Computed values

Crystal & Symmetry & Functional & Result \\
\hline
CaMgSi (calcium magnesium silicide) & Pnma & MS2 & unit cell volume 271.0 Å³; number of atoms in the cell 12 \\
L10 PtCo & P4/mmm & r2SCAN & unit cell volume 26.71 Å³; number of atoms in the cell 2 \\
Na2PbGeCl6 & R3 & r2SCAN & unit cell volume (hexagonal axes) 857.1 Å³; number of formula units Z 3; volume per atom 28.57 Å³ \\
Zn8Mg & I4/mmm & HSE06 & unit cell volume 283.7 Å³; number of formula units Z 2 \\
Ag2MgSc3 & P4/mmm & r2SCAN+SOC & unit cell volume (6 atoms) 126.2 Å³ \\
NiAs-type vanadium monophosphide & P63/mmc & PBEsol & unit cell volume 51.48 Å³; number of atoms in the cell 4 \\
VNbTaGe2 & Pmc21 & r2SCAN & unit cell volume 157.8 Å³; number of formula units Z 2 \\
Ca2Si & Fm-3m & SevenNet-l3i5 (machine-learned potential) & unit cell volume (12 atoms) 368.7 Å³ \\
TiZrSn2O6 & P4mm & PBEsol & unit cell volume 134.8 Å³; number of atoms in the cell 10; volume per atom 13.48 Å³ \\
Nb2AcK3O8 & P-3m1 & r2SCAN & unit cell volume (Z = 1) 273.8 Å³; volume per atom 19.56 Å³ \\
AgNi2Fe & R-3m & PET-OMat-S (machine-learned potential) & unit cell volume (hexagonal axes) 154.5 Å³; number of atoms in the cell 12 \\
Sr4Bi2O & I4mm & SevenNet-l3i5 (machine-learned potential) & unit cell volume (14 atoms) 456.8 Å³ \\
wurtzite aluminum monophosphide & P63mc & PBEsol & unit cell volume (4 atoms) 81.88 Å³ \\
Bi4SnCa4 & P212121 & r2SCAN & unit cell volume (36 atoms) 1179 Å³ \\
GaNiPdBa & R3m & HSE06 & unit cell volume (hexagonal axes, Z = 3) 269.7 Å³ \\
TaNbGa6 & P4/mmm & PBEsol & unit cell volume 124.3 Å³; number of formula units Z 1 \\
Pt3SiGe4 & R3m & PET-OMAD-S (machine-learned potential) & unit cell volume (hexagonal axes) 460.7 Å³; number of atoms in the cell 24 \\
hcp elemental lithium & - & PET-MAD-S 1.6 (machine-learned potential) & unit cell volume (2 atoms) 42.27 Å³; volume per atom 21.13 Å³ \\
SnCdCu2O4 & I4mm & PBEsol & unit cell volume (16 atoms) 197.2 Å³ \\
HgMg3Se3Te & P3m1 & PET-OMat-S (machine-learned potential) & unit cell volume (8 atoms) 235.1 Å³ \\
W2Ti2CuAl3 & P4mm & PET-MAD-S 1.6 (machine-learned potential) & unit cell volume 120.7 Å³; number of atoms in the cell 8 \\
GaTi6As2 & P-62m & mBEEF & unit cell volume 143.8 Å³; number of formula units Z 1 \\
SnZnCa & P63mc & PBE & unit cell volume (Z = 2) 144.8 Å³; volume per atom 24.13 Å³ \\
Mo4Cr2Ta3 & P-3m1 & PBEsol & unit cell volume 136.4 Å³; number of formula units Z 1 \\
AlGaBN3 & P3m1 & rev-vdW-DF2 & unit cell volume (12 atoms) 109.8 Å³ \\
PdLaAs & I41md & PBEsol & unit cell volume 264.2 Å³; number of formula units Z 4 \\
Zr3NbO8 & R-3m & PBEsol & unit cell volume (hexagonal axes, 36 atoms) 383.6 Å³ \\
Pu3HgRb2O12 & P-1 & r2SCAN+U & unit cell volume 315.7 Å³; number of atoms in the cell 18 \\
Y3Te2Se & P-3m1 & PET-OMat-S (machine-learned potential) & unit cell volume 165.2 Å³; number of atoms in the cell 6 \\
ferroelectric LiTaO3 & R3c & PBE & unit cell volume (hexagonal axes, 30 atoms) 325.0 Å³; volume per atom 10.83 Å³ \\
Si3Se4 & Pbam & PBEsol & unit cell volume 283.0 Å³; number of atoms in the cell 14; volume per atom 20.22 Å³ \\
rhombohedral graphite (C) & R-3m & r2SCAN+rVV10 & unit cell volume (hexagonal axes, 6 atoms) 52.13 Å³; volume per atom 8.688 Å³ \\